Simulation summary

With PET-OMAD-S (machine-learned potential), we obtain for ordered Pd3Zn0.5Hg0.5 (P-6m2, #187) a unit cell volume of 120.0 Å³ and a number of atoms in the cell of 8. Calculations on KIn(CN2)2 (R-3m) with r2SCAN yield a unit-cell volume (hexagonal axes) of 348.0 Å³ and a number of formula units Z of 3. With rVV10, we obtain for Ti2MoNi (P4/mmm, #123) a conventional cell volume of 60.08 Å³ and a number of formula units Z of 1. Calculations on KTa3N5 (Cmcm) with PBE yield a cell volume V (Z = 4) of 451.4 Å³ and a volume per atom of 12.54 Å³. With vdW-DF3-opt1, we obtain for ZrGaAl2 (I4/mmm, #139) a unit cell volume of 138.5 Å³, a number of atoms in the cell of 8 and a volume per atom of 17.31 Å³. With r²SCAN+U, we obtain for NaMoSbO6 (Ima2, #46) a volume of the unit cell of 549.0 Å³ and a number of formula units Z of 4. Calculations on WVCSi (Pmm2, #25) with PET-MAD-S 1.6 (machine-learned potential) yield a unit cell volume of 50.03 Å³ and a number of formula units Z of 1. Calculations on TiNbIn (I4mm) with PET-OMat-S (machine-learned potential) yield a cell volume V of 114.4 Å³ and a number of formula units Z of 2. With PBE, we obtain for Co8Zn2Al3 (R3c) a conventional cell volume (hexagonal axes, 78 atoms) of 939.1 Å³. Calculations on Nb3W2 (I4/mmm, #139) with r2SCAN yield a unit cell volume (Z = 2) of 170.4 Å³. Calculations on Ba2PdS (Fd-3m, #227) with r2SCAN yield a unit-cell volume of 2163 Å³, a number of formula units Z of 16 and a volume per atom of 33.80 Å³. With MACE-MPA-0 (machine-learned potential), we obtain for PtCuGa (F-43m) a cell volume (Z = 4) of 193.0 Å³. Calculations on MnNiO2 (P4/mmm, #123) with PBE (remark: not the ground state) yield a unit-cell volume of 39.99 Å³ and a number of atoms in the cell of 4. With MS1, we obtain for CuAuGaBO4 (I-4, #82) a volume of the conventional unit cell (16 atoms) of 170.7 Å³. With r²SCAN+rVV10, we obtain for K3Mn5Al2TiO16 (P1) a volume of the unit cell (27 atoms) of 358.6 Å³. With PBE, we obtain for ordered Sc0.4In0.2Al0.4N (R-3m, #166) a unit cell volume (hexagonal axes) of 321.0 Å³ and a number of atoms in the cell of 30. With PET-OMat-S (machine-learned potential), we obtain for Ga4Al4Sb5As3 (P3m1) a unit cell volume of 442.0 Å³ and a number of formula units Z of 1. With PBEsol, we obtain for IrAgCu2 (P2/m, #10) a unit cell volume (4 atoms) of 54.08 Å³. Calculations on SrLaAgSe3 (C2/m) with PET-OMAD-S (machine-learned potential) yield a volume of the conventional unit cell (Z = 4) of 654.3 Å³. Calculations on NaBaBO3 (C2/m, #12) with OFR2 yield a conventional cell volume of 317.2 Å³ and a number of formula units Z of 4. Calculations on TaCu (P-6m2) with LDA yield a unit cell volume (Z = 1) of 29.06 Å³. Calculations on Ti2CoRuGe2 (Pmc2_1, #26) with mBEEF yield a cell volume (12 atoms) of 169.5 Å³ and a volume per atom of 14.12 Å³. Calculations on La2NiPtZn4 (Amm2, #38) with r2SCAN yield a unit-cell volume of 310.1 Å³ and a number of formula units Z of 2. With LDA, we obtain for MoSSe (P6_3mc, #186) a unit cell volume (6 atoms) of 108.9 Å³.